Within r2SCAN, trigonal Mn7Al2 [P-3m1] (remark: doubtful; another spin order may be lower) is found to have a net moment per formula unit of 7.69 μB.
hexagonal YPt2Pb [P6_3/mmc] was studied in r2SCAN, where its net moment per formula unit equals 0.00 μB.
Within r²SCAN+rVV10, monoclinic Ag2CdGeS4 [Pc] is found to have a net moment per formula unit of 0.00 μB.
monoclinic Ru2Rh3 [C2/m] was studied in r2SCAN, where its net moment per formula unit equals 0.00 μB.
cubic BaAgH3 [Pm-3m] was studied in HSE06, where its net moment per formula unit equals 0.00 μB.
Within r2SCAN, orthorhombic MgB2C [Cmcm] is found to have a net moment per formula unit of 0.00 μB.
AuUSe [P4/nmm] was studied in PBE, where its net moment per formula unit equals 3.0 μB.
hexagonal URhSn [P-62m] was studied in HSE06 (remark: other calculations of this phase find no net moment), where its net moment per formula unit equals 2.10 μB.